Computed values

GeN4Si2 (Cc) by GFN1-xTB (tight binding) → unit cell volume (28 atoms) 304.4 Å³, volume per atom 10.87 Å³
KNa2P (Fm-3m) by PET-OMat-S (machine-learned potential) → unit cell volume 384.1 Å³, number of formula units Z 4, volume per atom 24.01 Å³
CdPb2SSe2 (Imm2) by mBEEF → unit cell volume 318.5 Å³, number of formula units Z 2
AgCoLa2 (P2/m) by PBEsol → unit cell volume 92.67 Å³, number of formula units Z 1, volume per atom 23.17 Å³
cubic Laves phase LaPt2 by r2SCAN → unit cell volume 478.5 Å³, number of formula units Z 8
Cu3P2Sc (P-3m1) by r²SCAN-L → unit cell volume (6 atoms) 84.65 Å³
Ge2Ni (Pnnm) by r2SCAN → unit cell volume 91.98 Å³, number of atoms in the cell 6, volume per atom 15.33 Å³
BaMgNSrZn (Pmmm) by PBEsol → unit cell volume 374.3 Å³, number of atoms in the cell 15, volume per atom 24.96 Å³
Al2AsP (P-4m2) by r2SCAN → unit cell volume 86.51 Å³, number of formula units Z 1, volume per atom 21.63 Å³
F3Ir (Im-3) by r²SCAN+rVV10 → unit cell volume (Z = 8) 410.6 Å³
ordered Sr0.5Ca0.5Au (Fm-3m) by HSE06 → unit cell volume 423.7 Å³, number of atoms in the cell 16, volume per atom 26.48 Å³
AgAu (R-3m) by EAM (force field) → unit cell volume (hexagonal axes, Z = 3) 100.6 Å³
CNRuTi (R3m) by LDA → unit cell volume (hexagonal axes) 116.2 Å³, number of formula units Z 3
SnBi3AsS7 (Cm) by PBEsol → unit cell volume 572.3 Å³, number of formula units Z 2
Ca2HgPd9 (P4/mmm) by r2SCAN → unit cell volume (12 atoms) 201.1 Å³
CoVO4 (Cmcm) by r2SCAN → unit cell volume (24 atoms) 254.0 Å³